crystal, space group, method, formation energy [eV per atom]
Al6P5As, "C222, #21", TPSS, -0.6
GaSc, "Pm-3m, #221", r²SCAN+rVV10, -0.6
LiMg2, "C2/c, #15", r²SCAN+SOC, 0.0
PtNi2Fe, "Cmcm, #63", r2SCAN meta-GGA, -0.2
AuSb, "P63/mmc, #194", OFR2, 0.0
PtPdMg2, "I4/mmm, #139", r2SCAN meta-GGA, -0.8
YbAgGe, P-62m, r2SCAN meta-GGA, -0.6
Co6MgAs3P, "P-6m2, #187", r2SCAN meta-GGA, -0.3
In2Ag3Cu, "P2/m, #10", DFT-LDA, 0.0
Ga2Pt4Sr, "P42/mnm, #136", r2SCAN meta-GGA, -0.8
SrPb2, P-3m1, r2SCAN meta-GGA, -0.5
thortveitite-type Mn2P2O7, -, HSE06 hybrid DFT, -2.3